Simulation summary

triclinic Sn4Si2TeSe2S5 in No. 1 by r2SCAN+rVV10 -> unit-cell volume 366.8 Å³, number of atoms in the cell 14, volume per atom 26.20 Å³
calcite-type iron(III) borate by PBE+U -> unit-cell volume (hexagonal axes) 279.3 Å³, number of atoms in the cell 30